DFT results

Calculations on IrPdNi4Ge4Si2 [I4mm] with OFR2 yield a volume of the conventional unit cell (24 atoms) of 328.1 Å³.

With r2SCAN, we obtain for Pd2CuAg [Fm-3m] a volume of the conventional unit cell (16 atoms) of 236.3 Å³.

With PBEsol, we obtain for rhombohedral LaGaO3 [R-3c] a volume of the conventional unit cell (hexagonal axes, 30 atoms) of 351.1 Å³.

Calculations on MgHgSn2As3P [P1] with HSE06 yield a volume of the conventional unit cell of 218.0 Å³ and a number of atoms in the cell of 8.